At the r2SCAN level, Ga₄Al₂PSb₅ (P3m1, no. 156) shows an enthalpy of formation of -0.26 eV atom⁻¹.
At the r2SCAN level, BaSi(PO₄)₂ (C2/m, no. 12) shows a single-crystal elastic constant C11 of 144 GPa, a single-crystal elastic constant C12 of 80.0 GPa, a single-crystal elastic constant C13 of 28.8 GPa, a single-crystal elastic constant C22 of 310 GPa, a single-crystal elastic constant C23 of 49.2 GPa and a single-crystal elastic constant C33 of 145 GPa.
At the an optimally tuned hybrid (PBE-based) level, CaZn₂N₂ (P3̄m1, no. 164) shows a tuned short-range exact-exchange mixing parameter of 16.2 % and a second central moment of the Wannier function used in the tuning procedure of 2.65 Å².
At the r2SCAN+U level, Bi₂CrPaO₆ (P1, no. 1) shows a volume per atom of 16.8 A^3/atom.
According to r2SCAN+rVV10, a small electron polaron in spinel CdSc₂Se₄ (remark: no self-trapped carrier was found) has an energy gain of the trapped state over the delocalized state of 0.00 eV.
According to r2SCAN, MnRhGa (P6₃/mmc, no. 194) has a hyperbolic bandwidth of 0.00 eV and a ⟨ε_2^inter⟩ (800–2500 nm) of 34.
According to r2SCAN, Mg₃Ti₅N₄ (P6₃/mmc, no. 194) has a shear modulus of 86.6 GPa and a modulus of elasticity in tension of 211 GPa.
According to WC, CaLaZn (I4mm) has a density of electronic states g(E) within roughly 0.2 eV on either side of the Fermi level of 0.808 states/eV per atom and a mean carrier speed at the Fermi energy of 2.946 10⁵ m/s.
At the MACE-MPA-0 (machine-learned potential) level, HfZrN (Pmn2₁, no. 31) shows a lowest zone-centre optic mode frequency (negative when imaginary) of 55.99 cm-1.
At the r2SCAN level, Ta₃WRu (Cmcm, no. 63) shows an EFG V_zz (W) of -6.71 ×10²¹ V/m², a W quadrupolar asymmetry parameter η_Q of 0.27, an EFG V_zz (Ru) of 1.78 ×10²¹ V/m², a Ru quadrupolar asymmetry parameter η_Q of 0.70, an absolute value of eQV_zz/h at the ruthenium nucleus of 19.8 MHz and a highest Ru NQR frequency of 5.50 MHz.
According to r2SCAN, SrPd₂P₂ (I4/mmm, no. 139) has a NN P–P separation of 2.22 angstrom, a NN Pd–P separation of 2.51 angstrom and a NN Sr–P separation of 3.20 angstrom.
According to r2SCAN, HfTiCuAu (P4mm, no. 99) has an ε_2^inter(3 eV) of 15 and an ε_2^inter(5 eV) of 7.5.
According to r2SCAN, Li₃TiPt₄ (I4/mmm, no. 139) has an enthalpy of formation of -0.78 eV atom⁻¹.
At the r2SCAN+rVV10 level, LaPd₄ThS₈ (I4̄, no. 82) shows a density of 6.19 g/cm^3, an energy above the lowest-energy combination of other phases of 84 meV per atom, a cohesive energy of 4.94 eV atom⁻¹ and an electronic density of states at the Fermi level N(E_F) of 0.84 per eV per atom.
According to r2SCAN, CaLa₄Y₅ (C2/m, no. 12) has a volume per atom of 36.0 A^3/atom.
At the r2SCAN level, SrRh2SiAs (I4mm) shows a 4d-projected local density of states at the Fermi level per eV per strontium atom of 0.37, a 4d-projected local density of states at the Fermi level per eV per rhodium atom of 0.70, a 3p-projected local density of states at the Fermi level per eV per silicon atom of 0.18, a 4s-projected local density of states at the Fermi level per eV per arsenic atom of 0.014 and a 4p-projected local density of states at the Fermi level per eV per arsenic atom of 0.49.
At the r2SCAN level, YGe₂ (Cmmm, no. 65) shows a density of 6.07 g/cm^3, an energy above the lowest-energy combination of other phases of 75 meV per atom, a cohesive energy of 4.57 eV atom⁻¹ and an electronic density of states at the Fermi level N(E_F) of 0.28 per eV per atom.
According to the study of adsorption in HSE06+D4 (starting from r2SCAN's structures), a hexagonal TaB₂(101̄1) slab has an O adsorption energy (HSE06+D4) of -1.40 eV.
According to r2SCAN, HfCuAs₂ (P4/nmm, no. 129) has a mean Hf Bader volume of 13.8 Å3, a mean Cu Bader volume of 12.5 Å3 and a mean As Bader volume of 20.2 Å3.
According to r2SCAN, CaAg₃O₄ (Pm3̄n, no. 223) has a highest O NQR frequency of 2.06 MHz.
According to r2SCAN, ordered Co₃Ge₀.₅Si₀.₅ (I4₁/amd, no. 141) has a density of 8.58 g/cm^3, an energy above the lowest-energy combination of other phases of 18 meV per atom, a cohesive energy of 4.74 eV atom⁻¹ and an electronic density of states at the Fermi level N(E_F) of 0.60 per eV per atom.
According to r2SCAN, YRh₃Sn₂ (P6/mmm, no. 191) has a 4d orbital population per Y atom (occupied states) of 1.8, a mean energy of the filled yttrium 4d states measured from the Fermi level of -2.37 eV, a 4d orbital population per Rh atom (occupied states) of 8.5, a mean energy of the filled rhodium 4d states measured from the Fermi level of -2.39 eV, a 5s orbital population per Sn atom (occupied states) of 1.3 and a mean energy of the filled tin 5s states measured from the Fermi level of -8.34 eV.
According to r2SCAN+rVV10, KGdS2 (R-3m) (at 300 K) has a median mean free path (MFP) of heat-conducting phonons of 25 nm, a median v_g of heat-carrying phonons of 2.2 km s⁻¹ and a median lifetime of heat-carrying phonons of 11 ps.
At the r2SCAN with HSE06 band edges level, Se replacing Sb in MgTa₂Ir₃Sb₃ (Cc, no. 9) (Wyck. 4a, frac. coords. 0.27 0.42 0.75) shows a donor level (1+/0) above E_v of 1.22 eV and a donor level (1+/0) below E_c of 0.30 eV.